DFT results

compound; space group; case; experiment; theory; remark; result
NaAg₃O₂; Ibam, no. 72; at 300 kelvin; -; r2SCAN; -; "a-axis κph within one 100 nm crystallite 1.1 W m⁻¹ K⁻¹; grain-interior phonon thermal conductivity parallel to b at 100 nm grain size 1.6 W m⁻¹ K⁻¹; phonon thermal conductivity in the c direction inside one 100 nm grain 3.0 W m⁻¹ K⁻¹"
Sr2Pt5Zn5; Pmmm; -; -; r2SCAN; -; "average Bader charge of Sr 1.41 e; average Bader charge of Pt -0.88 e; average Bader charge of Zn 0.32 e"
YIn₂Al; P4/mmm, no. 123; -; -; r2SCAN; -; "11 component of the elastic stiffness tensor in Voigt notation 116 GPa; 12 component of the elastic stiffness tensor in Voigt notation 38.8 GPa; 13 component of the elastic stiffness tensor in Voigt notation 40.4 GPa; 33 component of the elastic stiffness tensor in Voigt notation 116 GPa; 44 component of the elastic stiffness tensor in Voigt notation 36.8 GPa; 66 component of the elastic stiffness tensor in Voigt notation 37.3 GPa"
BaMgZn₄Al₂; R-3m, no. 166; -; -; r2SCAN; -; "plasma frequency 5.16 eV; rms electron group velocity at EF 7.92 ×10⁵ m/s; bulk resistivity × electron mean free path 15.6 ×10⁻¹⁶ Ω m²; ωp,min 3.21 eV; largest intraband plasma frequency 5.90 eV; product of bulk resistivity and mean free path (ρ0λ) along the optimal axis 12.3 ×10⁻¹⁶ Ω m²"
C6H2BrF3; Pc; -; -; r2SCAN+rVV10 shifted to the HSE06 gap; -; "b-axis refractive index at 589 nm 1.60; refractive index at 589 nm for light polarized at 29° to a 1.78; refractive index at 589 nm at 37° to the c axis 1.94"
Hf₂NbC₃; P-3m1, no. 164; -; -; PBEsol + SOC; -; phonon cutoff energy 87 meV
wurtzite-stannite Cu2CdGeS4; Pmn21; -; band gap = 2.0 eV (wurtz-stannite, 300 K, average or recommended value); vdW-DF3-opt2; -; theoretical minimum vertical gap between the valence and conduction bands 0.35 eV
Ti₂NiAl; I4/mmm, no. 139; -; -; r2SCAN; -; "optical absorption per unit volume of a small spherical particle in water between 400 and 700 nm 13 μm²/μm³; optical absorption per unit volume of a small spherical particle in water between 700 and 1350 nm 5.2 μm²/μm³"
RbInSiO4; P31c; -; -; r2SCAN shifted to the HSE06 gap; -; "ordinary-ray index of refraction at a wavelength of 589 nm 1.64; refractive index n in the crystallographic c direction at λ = 589 nm 1.60"
Hf₃Ir₂Cu; P4/mmm, no. 123; -; -; SevenNet-l3i5 (machine-learned potential); doubtful: it relaxed to a cell whose proportions differ from the given one's by over 8%; "elastic constant C44 48.22 GPa; ν_VRH 0.415; polycrystalline longitudinal elastic wave velocity vl 3.632 km/s; transverse acoustic velocity vT in polycrystalline form 1.384 km/s; Debye temperature from elastic constants 180.4 K"
Pt2GaSn; P-6m2; -; -; r2SCAN; -; "main component Vzz of the EFG tensor at Ga 3.92 ×10²¹ V/m²; asymmetry parameter η of the Ga EFG tensor 0.00; modulus of the gallium nuclear quadrupole coupling e²Qq/h 16.2 MHz; highest-frequency Ga NQR line 8.10 MHz; main component Vzz of the EFG tensor at Sn 6.24 ×10²¹ V/m²; asymmetry parameter η of the Sn EFG tensor 0.00"
Mg₃Rh₄Bi; R-3m, no. 166; -; -; r2SCAN; -; "main component Vzz of the EFG tensor at Bi -2.71 ×10²¹ V/m²; asymmetry parameter η of the Bi EFG tensor 0.00; modulus of the bismuth nuclear quadrupole coupling e²Qq/h 27.7 MHz; highest-frequency Bi NQR line 4.61 MHz"
Li₂Sn(OH)₆·2H₂O; P2₁/c, no. 14; at 300 kelvin; -; r2SCAN+rVV10; -; "median mean free path of heat-carrying phonons 38 nm; median phonon group velocity (heat-carrying modes) 2.7 km/s; median τ of heat-carrying phonons 12 ps"
AlSbO₃; P2₁2₁2₁, no. 19; -; -; r2SCAN+rVV10 shifted to the HSE06 gap; -; "long-wavelength refractive index 1.85; ε∞ 3.41; 589 nm refractive index 1.89; long-wavelength Δn 0.077; birefringence at 589 nm 0.088; Abbe coefficient 30"
RuRhP; Pnma, no. 62; -; -; r2SCAN; -; atomic volume 13.3 Å^3/atom
AgAlSiSe4; I-4; -; -; HSE06; -; theoretical minimum vertical gap between the valence and conduction bands 3.42 eV